{"compound": "ThYAsO₂", "space_group": "C2/m, no. 12", "method": "r2SCAN+rVV10", "total spin moment [μB/formula unit]": 0.00}
{"compound": "Sc2OsPt", "space_group": "Fm-3m", "method": "r²SCAN", "total spin moment per formula unit [μB]": 0.00}
{"compound": "MnHgSSe", "space_group": "R3m, no. 160", "method": "GGA-PBEsol", "remark": "another spin order may be lower", "magnetic moment [μB per formula unit]": 2.61}
{"compound": "CeNi4Ga", "space_group": "Cmmm", "method": "r²SCAN", "remark": "the magnetic order is undecided", "magnetic moment [μB/formula unit]": 0.00}
{"compound": "Ca2Ni7", "space_group": "R-3m", "method": "r²SCAN", "remark": "the magnetic order is undecided", "magnetic moment per formula unit [μB]": 2.98}
{"compound": "Pa4AmO10", "space_group": "R-3m", "method": "r²SCAN", "total magnetization per formula unit [μB]": 5.21}
{"compound": "MoMnSi (molybdenum manganese silicide)", "space_group": "P6̄2m, no. 189", "method": "r²SCAN", "total magnetization per formula unit [μB]": 0.97}
{"compound": "LiNbO₂ (lithium niobium oxide)", "space_group": "R3m, no. 160", "method": "r²SCAN", "total magnetization per formula unit [μB]": 0.00}